HSE06 hybrid DFT predicts that ferrobustamite (CaFeSi$_2$O$_6$) has a theoretical energy gap of 3.63 eV.
HSE06 hybrid DFT predicts that trigonal Pt$_3$CuAl$_2$ (P3m1, trigonal) has a theoretical energy gap of 0.00 eV.
r2SCAN+rVV10 predicts that rhombohedral K$_2$HgBrCl$_3$ (R$\bar{3}$m, rhombohedral) has a theoretical energy gap of 3.00 eV.
HSE06 hybrid DFT gives Ca8BiPTe4Br2 (C222) a theoretical energy gap of 1.41 eV.
HSE06 hybrid DFT gives Ba(BF4)(PF6) (P-62m) a theoretical energy gap of 10.01 eV.
HSE06 hybrid DFT gives triclinic TcCl$_2$F$_5$ (P$\bar{1}$, triclinic) a theoretical energy gap of 1.00 eV.
HSE06 hybrid DFT gives monoclinic Ag$_2$HgIBr$_3$ (Cm, monoclinic) a theoretical energy gap of 1.77 eV.
PBEsol+DMFT predicts that triclinic Pt$_7$Ni$_4$ (P$\bar{1}$, triclinic) (+2% (010) biaxial strain, out-of-plane dimension fixed) has a theoretical energy gap of 0.00 eV.
HSE06 hybrid DFT predicts that orthorhombic Sr$_2$Ti$_3$O$_8$ (Cmmm, orthorhombic) has a theoretical energy gap of 3.04 eV.
HSE06 hybrid DFT predicts that Ag2TeBr6 (R-3) has a theoretical energy gap of 2.92 eV.
G0W0 with spin-orbit coupling predicts that monoclinic Pb$_2$Ti$_3$O$_8$ (C2/m, monoclinic) has a theoretical energy gap of 3.14 eV.
HSE06 hybrid DFT gives Zn7Be8NiS16 (P1) a theoretical energy gap of 2.47 eV.
HSE06 hybrid DFT gives tetragonal VCr$_2$ (I4/mmm, tetragonal) a theoretical energy gap of 0.00 eV.
r2SCAN meta-GGA gives monoclinic Mo$_2$Pd$_6$Pt (C2/m, monoclinic) a theoretical energy gap of 0.00 eV.
HSEsol predicts that Sr6AsP2At3 (C2/m) (C2/m order with 67% unlike pairs) has a theoretical energy gap of 2.19 eV.
HSE06 hybrid DFT predicts that rhombohedral Rb$_2$CaP$_2$O$_6$ (R$\bar{3}$m, rhombohedral) has a theoretical energy gap of 6.39 eV.
r2SCAN+rVV10 predicts that DyPSe3S (P-1) (remark: 4f levels left out) has a theoretical energy gap of 1.57 eV.
HSE06 hybrid DFT gives rhombohedral CaCN$_2$ (R$\bar{3}$m, rhombohedral) a theoretical energy gap of 4.87 eV.
r2SCANh predicts that LaAgTi2O6 (R3) has a theoretical energy gap of 2.89 eV.
DD-r2SCANH with spin-orbit coupling gives monoclinic Ag$_2$Ga$_2$Te$_3$Se (C2, monoclinic) a theoretical energy gap of 1.19 eV.
HSE06 hybrid DFT predicts that CdNiSn2N4 (I-4) (1 + 1 superlattice) has a theoretical energy gap of 0.00 eV.
HSEsol predicts that tetragonal UAg$_2$Si$_2$ (I4/mmm, tetragonal) has a theoretical energy gap of 0.00 eV.
HSE06 hybrid DFT gives NaLiScCl5 (C2/c) a theoretical energy gap of 5.26 eV.
r2SCAN+rVV10 predicts that ScSb3Te6 (P21/m) has a theoretical energy gap of 0.69 eV.